First-principles data

RuAl₂ [Cmcm] by PBEsol+DMFT -> Sommerfeld coefficient γ 2.409 mJ/(mol K²)
Nd₃CuSiS₇ [P6₃] by r2SCAN meta-GGA -> Cv(50 K) 70 J/(mol K), Cv(100 K) 157 J/(mol K), Cv(200 K) 239 J/(mol K), Cv(298 K) 268 J/(mol K), Cv(600 K) 290 J/(mol K), Cv(1000 K) 296 J/(mol K)
ScPtAu₂ [I4̄m2] by r2SCAN meta-GGA -> energy above hull (E_hull) 41 meV atom⁻¹, cohesive energy 4.94 eV/atom, DOS at EF 0.29 per eV per atom, unenhanced Sommerfeld coefficient γ 2.68 mJ/(mol K²), density ρ 15.46 g/cm3, ΔHf (incl. SOC) -0.803 eV/atom
GeSiS₂Se₂ [C2] by DFT (PBEsol) -> lowest q = 0 optical phonon frequency ν_opt (minus sign if imaginary) 57.06 cm⁻¹, average electronic part of the relative permittivity 6.686, average linear CTE at 300 K 11.95 ×10⁻⁶ K⁻¹, Grüneisen γ(300 K) 0.484, Cp (300 K) 133.26 J/(mol K), entropy at 298.15 K 189.12 J/(mol K)